Simulation summary

formula & space group & system & method & result \\
\hline
IrNi5 & P-62m & at 8 GPa & PBEsol+DMFT & Sommerfeld coefficient γ 49.074 mJ/(mol K²) \\
Re₄Si₇ & Cm & - & r²SCAN & ΔE_hull 0.0 meV atom⁻¹; cohesive energy of the solid 6.13 eV atom⁻¹; density of states at the Fermi energy 0.017 per eV per atom; Sommerfeld constant without mass enhancement 0.4 mJ/(mol K²); mass density 10.39 g/cm³; formation energy with SOC -0.386 eV atom⁻¹ \\